{"formula": "CaNi3Al2", "sg": "P6/mmm", "xc": "PBEsol+DMFT", "electronic heat capacity coefficient γ [mJ/(mol K²)]": 4.878}
{"formula": "sillimanite-type lithium zinc fluorosulphate (LiZn(SO4)F)", "xc": "r2SCAN", "vibrational entropy (50 K) [J/(mol K)]": 11.2, "vibrational entropy (100 K) [J/(mol K)]": 40.0, "vibrational entropy (200 K) [J/(mol K)]": 100.8, "vibrational entropy (298 K) [J/(mol K)]": 151.2, "vibrational entropy (600 K) [J/(mol K)]": 262.4, "vibrational entropy (1000 K) [J/(mol K)]": 356.0}
{"formula": "CuSe2Br", "sg": "P21/c", "xc": "r2SCAN+rVV10", "isochoric heat capacity (50 K) [J/(mol K)]": 42.0, "isochoric heat capacity (100 K) [J/(mol K)]": 72.4, "isochoric heat capacity (200 K) [J/(mol K)]": 91.2, "isochoric heat capacity (298 K) [J/(mol K)]": 95.6, "isochoric heat capacity (600 K) [J/(mol K)]": 98.8, "isochoric heat capacity (1000 K) [J/(mol K)]": 99.2}
{"formula": "Ti5CN4", "sg": "R-3m", "xc": "a learned potential, quasi-harmonic to first order, at constant pressure, on a structure that the potential relaxed and DFT didn't", "heat capacity at constant pressure at 300 K by a learned potential [J/(mol K)]": 181}
{"formula": "Ba2Sc2O5", "sg": "Ima2", "xc": "r2SCAN, harmonic, at constant volume", "harmonic heat capacity at 298 K by r2SCAN [J/(mol K)]": 187.2}
{"formula": "CaLaCdCu", "sg": "F-43m", "xc": "PET-OMAD-S (machine-learned potential)", "lowest optical phonon at the zone centre (negative if imaginary) [cm⁻¹]": 66.94, "mean linear thermal expansion coefficient at 300 K [10⁻⁶/K]": 15.23, "mean Grüneisen parameter at 300 K": 1.392, "heat capacity at constant pressure at 300 K [J/(mol K)]": 99.44, "entropy at 298.15 K [J/(mol K)]": 183.80}
{"formula": "Ni5GeAs2", "sg": "Immm", "xc": "r2SCAN", "energy above hull [meV/atom]": 58, "cohesive energy [eV/atom]": 4.34, "states at Fermi level [per eV per atom]": 0.63, "unenhanced Sommerfeld coefficient [mJ/(mol K²)]": 11.84, "density [g/cm³]": 8.49}
{"formula": "SrCuBi", "sg": "P63/mmc", "xc": "r2SCAN+rVV10", "energy above hull [meV/atom]": 40, "cohesive energy [eV/atom]": 3.51, "states at Fermi level [per eV per atom]": 0.012, "unenhanced Sommerfeld coefficient [mJ/(mol K²)]": 0.09, "density [g/cm³]": 7.34, "formation energy with spin-orbit coupling [eV/atom]": -0.615}
{"formula": "Pd6PtZn", "sg": "Fm-3m", "xc": "r2SCAN", "energy above hull [meV/atom]": 0.0, "cohesive energy [eV/atom]": 4.17, "states at Fermi level [per eV per atom]": 1.39, "unenhanced Sommerfeld coefficient [mJ/(mol K²)]": 26.24, "density [g/cm³]": 12.69, "formation energy with spin-orbit coupling [eV/atom]": -0.203}
{"formula": "LaYRh2In4", "sg": "Amm2", "xc": "r2SCAN", "energy above hull [meV/atom]": 7, "cohesive energy [eV/atom]": 4.31, "states at Fermi level [per eV per atom]": 0.44, "unenhanced Sommerfeld coefficient [mJ/(mol K²)]": 8.24, "density [g/cm³]": 8.25}
{"formula": "TlCrTe2", "sg": "P-3m1", "xc": "r2SCAN+rVV10", "energy above hull [meV/atom]": 0.0, "cohesive energy [eV/atom]": 3.21, "states at Fermi level [per eV per atom]": 0.15, "unenhanced Sommerfeld coefficient [mJ/(mol K²)]": 1.44, "density [g/cm³]": 7.47, "formation energy with spin-orbit coupling [eV/atom]": -0.399}
{"formula": "Th2Cu4GaSi3", "sg": "P-4m2", "xc": "r2SCAN", "energy above hull [meV/atom]": 0.0, "cohesive energy [eV/atom]": 5.00, "states at Fermi level [per eV per atom]": 0.26, "unenhanced Sommerfeld coefficient [mJ/(mol K²)]": 6.1, "density [g/cm³]": 8.64, "formation energy with spin-orbit coupling [eV/atom]": -0.573}
{"formula": "Ti2FeIr", "sg": "Fm-3m", "xc": "PBEsol+DMFT", "electronic heat capacity coefficient γ [mJ/(mol K²)]": 22.508}
{"formula": "WMo2Cr", "sg": "P4/mmm", "xc": "PBEsol", "entropy at 298.15 K [J/(mol K)]": 116.12}
{"formula": "Cr2IrPt", "sg": "Pmm2", "xc": "r2SCAN", "energy above hull [meV/atom]": 63, "cohesive energy [eV/atom]": 5.24, "states at Fermi level [per eV per atom]": 0.69, "unenhanced Sommerfeld coefficient [mJ/(mol K²)]": 6.48, "density [g/cm³]": 14.6, "formation energy with spin-orbit coupling [eV/atom]": -0.295}
{"formula": "Na2MnPuSe4", "sg": "P2/m", "xc": "r2SCAN", "energy above hull [meV/atom]": 18, "cohesive energy [eV/atom]": 3.73, "states at Fermi level [per eV per atom]": 0.22, "unenhanced Sommerfeld coefficient [mJ/(mol K²)]": 4.24, "density [g/cm³]": 5.64, "formation energy with spin-orbit coupling [eV/atom]": -1.398}
{"formula": "Ti4Nb3Mo4", "sg": "C2/m", "xc": "r2SCAN", "energy above hull [meV/atom]": 34, "cohesive energy [eV/atom]": 5.57, "states at Fermi level [per eV per atom]": 1.06, "unenhanced Sommerfeld coefficient [mJ/(mol K²)]": 27.6, "density [g/cm³]": 7.79}
{"formula": "Mo6PtAl", "sg": "Pm-3", "xc": "PET-OMAD-S (machine-learned potential)", "lowest optical phonon at the zone centre (negative if imaginary) [cm⁻¹]": 112.2, "mean linear thermal expansion coefficient at 300 K [10⁻⁶/K]": 6.027, "mean Grüneisen parameter at 300 K": 1.778, "heat capacity at constant pressure at 300 K [J/(mol K)]": 184.72, "entropy at 298.15 K [J/(mol K)]": 225.28}
{"formula": "CuCr5Se8", "sg": "F-43m", "xc": "r2SCAN", "vibrational entropy (50 K) [J/(mol K)]": 45, "vibrational entropy (100 K) [J/(mol K)]": 151, "vibrational entropy (200 K) [J/(mol K)]": 336, "vibrational entropy (298 K) [J/(mol K)]": 463, "vibrational entropy (600 K) [J/(mol K)]": 699, "vibrational entropy (1000 K) [J/(mol K)]": 876}
{"formula": "Sr3SnRuO7", "sg": "I4mm", "xc": "r2SCAN", "energy above hull [meV/atom]": 32, "cohesive energy [eV/atom]": 5.28, "states at Fermi level [per eV per atom]": 0.19, "unenhanced Sommerfeld coefficient [mJ/(mol K²)]": 5.4, "density [g/cm³]": 6.02, "formation energy with spin-orbit coupling [eV/atom]": -2.376}
{"formula": "Na2B2S5", "sg": "Pnma", "xc": "r2SCAN", "vibrational entropy (50 K) [J/(mol K)]": 36.9, "vibrational entropy (100 K) [J/(mol K)]": 96.3, "vibrational entropy (200 K) [J/(mol K)]": 188.1, "vibrational entropy (298 K) [J/(mol K)]": 255.6, "vibrational entropy (600 K) [J/(mol K)]": 392.4, "vibrational entropy (1000 K) [J/(mol K)]": 502.2}
{"formula": "Ni2ZnIn2", "sg": "Immm", "xc": "r2SCAN", "energy above hull [meV/atom]": 65, "cohesive energy [eV/atom]": 3.28, "states at Fermi level [per eV per atom]": 0.45, "unenhanced Sommerfeld coefficient [mJ/(mol K²)]": 5.30, "density [g/cm³]": 8.75}
{"formula": "CaCuAl", "sg": "Pbcm", "xc": "r2SCAN", "energy above hull [meV/atom]": 25, "cohesive energy [eV/atom]": 3.46, "states at Fermi level [per eV per atom]": 0.48, "unenhanced Sommerfeld coefficient [mJ/(mol K²)]": 3.39, "density [g/cm³]": 3.62}
{"formula": "Fe2Rh", "sg": "Cmmm", "xc": "r2SCAN", "energy above hull [meV/atom]": 0.0, "cohesive energy [eV/atom]": 5.12, "states at Fermi level [per eV per atom]": 0.22, "unenhanced Sommerfeld coefficient [mJ/(mol K²)]": 1.56, "density [g/cm³]": 9.24}
{"formula": "Ca2MnTa2O8", "sg": "C2/c", "xc": "r2SCAN+U", "vibrational entropy (50 K) [J/(mol K)]": 22, "vibrational entropy (100 K) [J/(mol K)]": 73, "vibrational entropy (200 K) [J/(mol K)]": 181, "vibrational entropy (298 K) [J/(mol K)]": 272, "vibrational entropy (600 K) [J/(mol K)]": 468, "vibrational entropy (1000 K) [J/(mol K)]": 625}
{"formula": "Ba3Zn", "sg": "Cmcm", "xc": "r2SCAN+rVV10", "energy above hull [meV/atom]": 39, "cohesive energy [eV/atom]": 2.16, "states at Fermi level [per eV per atom]": 0.77, "unenhanced Sommerfeld coefficient [mJ/(mol K²)]": 7.28, "density [g/cm³]": 4.12}
{"formula": "TmNi10Si2", "sg": "P4/nmm", "xc": "r2SCAN", "energy above hull [meV/atom]": 6, "states at Fermi level [per eV per atom]": 0.75, "unenhanced Sommerfeld coefficient [mJ/(mol K²)]": 23.0, "density [g/cm³]": 8.98, "net moment without 4f moments [μB per formula unit]": 0.65}
{"formula": "La2MnFeSi4", "sg": "Amm2", "xc": "r2SCAN", "energy above hull [meV/atom]": 15, "cohesive energy [eV/atom]": 4.91, "states at Fermi level [per eV per atom]": 0.42, "unenhanced Sommerfeld coefficient [mJ/(mol K²)]": 7.92, "density [g/cm³]": 5.45}
{"formula": "Ta2S3", "sg": "P21/m", "xc": "r2SCAN", "energy above hull [meV/atom]": 64, "cohesive energy [eV/atom]": 6.11, "states at Fermi level [per eV per atom]": 0.45, "unenhanced Sommerfeld coefficient [mJ/(mol K²)]": 5.30, "density [g/cm³]": 8.53, "formation energy with spin-orbit coupling [eV/atom]": -1.147}
{"formula": "BaAg2GeSe2S2", "sg": "C2", "xc": "r2SCAN+rVV10", "vibrational entropy (50 K) [J/(mol K)]": 63.2, "vibrational entropy (100 K) [J/(mol K)]": 141.6, "vibrational entropy (200 K) [J/(mol K)]": 252.8, "vibrational entropy (298 K) [J/(mol K)]": 326.4, "vibrational entropy (600 K) [J/(mol K)]": 461.6, "vibrational entropy (1000 K) [J/(mol K)]": 562.4}
{"formula": "BeSnPAs", "sg": "I212121", "xc": "PBEsol", "lowest optical phonon at the zone centre (negative if imaginary) [cm⁻¹]": 84.84, "mean linear thermal expansion coefficient at 300 K [10⁻⁶/K]": 4.886, "mean Grüneisen parameter at 300 K": 0.629, "heat capacity at constant pressure at 300 K [J/(mol K)]": 84.60, "entropy at 298.15 K [J/(mol K)]": 105.52}
{"formula": "Ti4NiGe3", "sg": "I4/mcm", "xc": "r2SCAN", "energy above hull [meV/atom]": 103, "cohesive energy [eV/atom]": 5.02, "states at Fermi level [per eV per atom]": 0.66, "unenhanced Sommerfeld coefficient [mJ/(mol K²)]": 12.40, "density [g/cm³]": 6.46}